Computed values

compound & symmetry & system & method & remark & result \\
\hline
AlV$_{4}$C$_{3}$ MAX phase & P6$_{3}$/mmc, No. 194 & - & r²SCAN & - & one-dimensional r.m.s. amplitude of vibration of vanadium atoms at 298 K 0.050 Å; one-dimensional r.m.s. amplitude of vibration of aluminum atoms at 298 K 0.072 Å; one-dimensional r.m.s. amplitude of vibration of carbon atoms at 298 K 0.056 Å \\
Y3Ni & Pnma & - & r²SCAN & - & mean Y Bader volume 24.4 Å³; mean Ni Bader volume 33.5 Å³ \\
AlMgLa$_{3}$S$_{7}$ & P6$_{3}$, No. 173 & electrons as charge carriers & r²SCAN+SOC & - & thermoelectric power at 600 K and a carrier density of 1e+18 cm⁻³ -625 μV K⁻¹; thermoelectric power at 600 K and a carrier density of 1e+19 cm⁻³ -427 μV K⁻¹; thermoelectric power at 600 K and a carrier density of 1e+20 cm⁻³ -232 μV K⁻¹; thermoelectric power at 600 K and a carrier density of 1e+21 cm⁻³ -59 μV K⁻¹ \\
WAl14 & P42/mnm & - & r²SCAN & - & hyperbolic spectral bandwidth Δ(ħω) 0.00 eV; absorptive part ε$_{2}$ of the interband dielectric function averaged from 800 to 2500 nm 103 \\
strontianite (SrCO$_{3}$) & - & barium substitutional on strontium (Ba$_\text{Sr}$), under the most favorable growth conditions for the defect & r²SCAN with HSE06 band edges & further charges may be stable & ΔE$_{f}$(q = 0) with the Fermi energy at the VBM 0.33 eV \\
UNa$_{2}$O$_{4}$ & Cmmm, No. 65 & - & r²SCAN & - & C11 37.9 GPa; C12 25.0 GPa; C13 11.5 GPa; C22 67.2 GPa; C23 36.3 GPa; C33 247 GPa \\
Bi2Nb3Se6 & P63/mcm & - & r²SCAN+rVV10 & - & mean net atomic charge of Bi from Bader analysis 0.44 e; mean net atomic charge of Nb from Bader analysis 1.40 e; mean net atomic charge of Se from Bader analysis -0.85 e \\
BaCaPF & P4/nmm & - & GGA-PBEsol & doubtful & hole eff. mass (directional harmonic avg.) 1.459 m_0 \\
V$_{5}$Fe$_{3}$O$_{16}$ & P2, No. 3 & - & r²SCAN+U & - & formation enthalpy -2.14 eV/atom \\
AuPtLa & C2/m, No. 12 & - & r²SCAN & - & C46 -1.8 GPa \\
cubic MnInCr$_{4}$Se$_{8}$ & F-43m, no. 216 & - & r²SCAN & - & atomic volume 22.5 Å³ per atom \\
Cu$_{2}$GeS$_{3}$ & Imm2, No. 44 & - & HSE06+SOC & - & m$_{e}$* 0.32 m_0 \\
pyrite-type MgSe$_{2}$ & Pa-3, No. 205 & - & GGA-PBEsol & - & atomic volume 22.1 Å³ per atom \\
Ga$_{3}$Al$_{3}$InP$_{4}$Sb$_{3}$ & Cm, No. 8 & +3% isotropic strain within the (001) plane & SevenNet-0+D3(BJ) (machine-learned potential) & without LO-TO splitting & highest Γ-point phonon frequency 403 cm^-1 \\
Mg2CdZnO4 & I-42m & - & r²SCAN+SOC & - & spin-orbit-induced spin splitting in the valence band 0.00 meV; spin splitting Δ$_{CB}$ 0.00 meV \\
V$_{2}$TaHfGe$_{2}$ & P4mm, No. 99 & - & r²SCAN & - & atomic volume 15.7 Å³ per atom \\
Al$_{2}$GeSe & I-42d, No. 122 & boron substitutional on germanium (B$_\text{Ge}$), under the most favorable growth conditions for the defect & r²SCAN with HSE06 band edges & - & defect formation energy E^f for a mid-gap Fermi level 0.94 eV \\
Ba2TaNb4O9 & P4/mmm & - & r²SCAN & - & C$_{abs}$/V of a small sphere in water (400–700 nm) 19 μm²/μm³; C$_{abs}$/V of a small sphere in water (700–1350 nm) 8.3 μm²/μm³ \\
LiNb6Cl19 & Pmma & - & r²SCAN+rVV10 & - & nearest-neighbour bond length d(Nb–Cl) 2.39 Å; nearest-neighbour bond length d(Li–Cl) 2.49 Å \\
Nb$_{2}$SnAuS$_{4}$ & P-3m1, No. 164 & - & r²SCAN & - & shear modulus G 36.6 GPa; tensile modulus 96.3 GPa; transverse contraction ratio 0.32; mass per unit volume 6.54 g cm⁻³; inverse volume compressibility 85.7 GPa; elastic anisotropy (universal index) 3.1 \\
C$_{30}$H$_{22}$Br$_{8}$Cd$_{2}$N$_{4}$O$_{12}$ & P-1, No. 2 & - & r²SCAN+rVV10 & - & C11 25.3 GPa; C12 14.3 GPa; C13 12.5 GPa; C22 40.4 GPa; C23 16.8 GPa; C33 72.8 GPa \\
KZrTe2 & R3m & - & r²SCAN+rVV10 & - & Zr atomic magnetic moment μ(Zr) 0.10 μ_B \\
SrNiS$_{2}$O$_{8}$ & R-3, No. 148 & 600 K & r²SCAN+U & - & frequency at which the normalised accumulated lattice thermal conductivity for 100 nm crystallites reaches 50% 75 cm^-1; frequency at which the normalised accumulated lattice thermal conductivity for 100 nm crystallites reaches 90% 232 cm^-1 \\
MgHfCoPt & F-43m & - & r²SCAN & - & reflectivity at 450 nm 46 %; reflectivity at 550 nm 50 %; reflectivity at 633 nm 48 %; reflectivity at 650 nm 49 % \\
Mg2Ru2P & P4/mbm & (100) surface, 12.0 Å film & HSE & - & average DOS within approximately ±0.2 eV of the Fermi level 0.202 states/eV per atom \\
SbSeI & Pnma, No. 62 & - & HSE & - & clamped-ion dielectric permittivity ε(∞) 9.41; refractive index n 3.07; n$_{max}$ − n$_{min}$ 0.917; reflectance in the transparent region below the gap 0.258; electronic polarisability 16.9 Å³ per formula unit \\
Ga$_{2}$Zn$_{2}$Ca$_{2}$Ba & R-3m, No. 166 & - & r²SCAN & metallic, and in good metals electrons carry most of the heat & Pugh ratio (K/G) 1.53; longitudinal sound velocity v$_{L}$ 3.84 km s⁻¹; transverse wave speed c$_{T}$ 2.27 km s⁻¹; mean acoustic wave velocity 2.51 km s⁻¹; T$_{D}$ 250 K; glass limit of κ$_{lat}$ 0.52 W/(m·K) \\
La$_{5}$Si$_{2}$C$_{2}$ & Pbam, No. 55 & - & r²SCAN & - & 5d orbital population per La atom (occupied states) 2.1; La 5d-band center vs. E$_{F}$ (occupied states) -2.05 eV; 4f orbital population per La atom (occupied states) 0.2; La 4f-band center vs. E$_{F}$ (occupied states) -1.52 eV; 3p orbital population per Si atom (occupied states) 3.1; Si 3p-band center vs. E$_{F}$ (occupied states) -1.55 eV \\
Ga$_{4}$LaSr & P6/mmm, No. 191 & - & r²SCAN & - & 5d orbital population per La atom (occupied states) 2.0; La 5d-band center vs. E$_{F}$ (occupied states) -1.99 eV; 4f orbital population per La atom (occupied states) 0.1; La 4f-band center vs. E$_{F}$ (occupied states) -1.41 eV; 4s orbital population per Ga atom (occupied states) 1.0; Ga 4s-band center vs. E$_{F}$ (occupied states) -6.57 eV \\
Rh$_{2}$MoV & Cmmm, No. 65 & - & r²SCAN & - & formation enthalpy -0.28 eV/atom \\
melt-quenched amorphous As–Se (26 at.% As and 74 at.% Se) & - & - & r²SCAN with HSE06's shift & a learned potential made the glass & n at 1550 nm 2.758 \\
BiSr$_{2}$CsO$_{5}$ & Immm, No. 71 & - & r²SCAN & - & m$_{e}$* 0.62 m_0 \\